Computed values

When ThPdP2 (I-4m2, No. 119) is calculated with r2SCAN, the electronic density of states N(E_F) with SO coupling is 0.27 per eV per atom. When SrSF (C2/m) is calculated with HSE06, the E_f is -2.79 eV/atom. We ran r²SCAN+rVV10 on Ti-terminated Ti2SC(0001) covered by Bi(0001) and found that its work of separation is 2.53 J m-2, its work of adhesion (capped at twice the metal surface energy) is 0.62 J m-2, its Young contact angle θ_Y is 0 degrees and its interfacial spacing d is 2.34 Å. When Sr2CdSb2 (Cmc2_1, No. 36) (-1% axial strain in the [001] direction) is calculated with PBEsol, the E_strain is 0.222 meV/atom and the stress along the uniaxial loading direction (positive for tension) is -0.222 GPa. When CsTlMnCl6 (F-43m, No. 216) (transition: Néel) is calculated with HSE06 fit to orders, the mean-field T_N from exchange constants fitted to magnetic orderings in HSE06 is 55 K, the HSE06 Weiss constant from a fit to ordered spin states is -165 K, the width of the magnon spectrum from mapping HSE06 energies of magnetic orders onto a spin model is 11 meV and the magnon speed from a fit to HSE06 energies of magnetic configurations is 8.9 km/s. We ran HSE06+BSE on beryllium selenide (P-3m1, No. 164) and found that its lowest direct exciton binding energy is 0.602 eV, its optical gap (lowest bright exciton) is 4.837 eV and its refractive index n at 589 nm with electron-hole interaction is 2.465. We ran r²SCAN+rVV10 on Al(111) grown on Pa(110) and found that its work of separation is 2.75 J m-2, its minimum interfacial distance is 2.87 Å and its V_CPD is 0.460 eV. We ran r²SCAN+rVV10 with HSE06 band edges on a zinc antisite on the tellurium site in wurtzite zinc telluride (P6_3mc, No. 186) and found that its (−2/−1) defect level above the top of the valence band is 1.72 eV and its (−2/−1) defect level below the bottom of the conduction band is 0.62 eV.